Within Boltzmann equation in r2SCAN, Cs4HgZnP2 (No. 166) (temperature: 300) is found to have a mean phonon Γ/ω at room temperature (r2SCAN BTE) of 17.52 %.